Simulation summary

compound & symmetry & functional & ⟨q$_{Bader}$⟩(La) [e] & ⟨q$_{Bader}$⟩(Pd) [e] & ⟨q$_{Bader}$⟩(In) [e] \\
\hline
La-Pd-In compound LaPd$_{8}$In$_{2}$ & No. 12 & r²SCAN & 1.46 & -0.37 & 0.74 \\